Calculated properties

formula & symmetry & functional & remark & result \\
\hline
Sb$_{8}$Se$_{3}$ & R$\bar{3}$m & r²SCAN+D4 & - & unit cell volume (hexagonal axes) 970.9 Å³; number of formula units Z 3; volume per atom 29.42 Å³ \\
Pt$_{8}$GeSi$_{7}$ & Pm & MACE-MPA-0 (machine-learned potential) & - & cell volume V 246.1 Å³; number of formula units Z 1 \\
NiAuAg2 & R3m & HSE06 & doubtful & unit cell volume (hexagonal axes) 195.7 Å³; number of atoms in the cell 12; volume per atom 16.31 Å³ \\
Sr$_{3}$Ag$_{2}$In$_{9}$ & Immm & r2SCAN & - & conventional cell volume (Z = 2) 740.0 Å³ \\
huebnerite manganese tungstate & - & r²SCAN0 & - & unit cell volume 137.0 Å³; number of atoms in the cell 12 \\
KVN$_{2}$ & Fd$\bar{3}$m & mBEEF & - & unit cell volume (Z = 8) 554.5 Å³; volume per atom 17.33 Å³ \\
Pb3SnZnTe5 & R3m & MACE-MPA-0 (machine-learned potential) & - & unit cell volume (hexagonal axes, 30 atoms) 999.5 Å³ \\
CoO2 & P-4m2 & r²SCAN+U & - & conventional cell volume (12 atoms) 267.8 Å³; volume per atom 22.32 Å³ \\
BaSn$_{2}$Te$_{3}$ & P$\bar{3}$m1 & r2SCAN & - & unit cell volume (Z = 2) 435.1 Å³ \\
2H-YCuO$_{2}$ & - & r²SCAN+U & - & unit cell volume (Z = 2) 122.8 Å³; volume per atom 15.35 Å³ \\
Bi$_{2}$Te$_{5}$O$_{13}$ & P$\bar{1}$ & r²SCAN+rVV10 & - & unit cell volume 628.4 Å³; number of formula units Z 2 \\
Ba$_{3}$Ho$_{4}$O$_{9}$ & R32 & r2SCAN & - & volume of the conventional unit cell (hexagonal axes, 48 atoms) 804.5 Å³; volume per atom 16.76 Å³ \\